{"formula": "cubic CTe2", "sg": "Pa-3, cubic", "xc": "rVV10", "cell volume per atom [Å³ per atom]": 34.8}
{"formula": "h-BN", "sg": "P63/mmc, hexagonal", "case": "nitrogen antisite on the boron site complexed with a boron antisite on the nitrogen site", "xc": "DFT (r2SCAN)", "ε(+/0) − E_v [eV]": -0.32, "ε(0/2-) − E_v [eV]": 2.43}
{"formula": "monoclinic Ag2FO3P", "sg": "C2/c, monoclinic", "xc": "DFT (r2SCAN)", "r.m.s. amplitude of vibration of silver parallel to the a axis at 298 K [Å]": 0.168, "u_rms(Ag) along b at 298 K [Å]": 0.163, "rms thermal displacement of Ag atoms parallel to c at 298 K [Å]": 0.160, "r.m.s. amplitude of vibration of phosphorus parallel to the a axis at 298 K [Å]": 0.125, "u_rms(P) along b at 298 K [Å]": 0.133, "rms thermal displacement of P atoms parallel to c at 298 K [Å]": 0.130}
{"formula": "orthorhombic CuH4LiRb2", "sg": "Fddd, orthorhombic", "xc": "DFT (r2SCAN)", "electron effective mass along [100] [m_0]": 0.34, "electron effective mass m_e* along the b direction [m_0]": 0.51, "electron effective mass along c [m_0]": 0.58}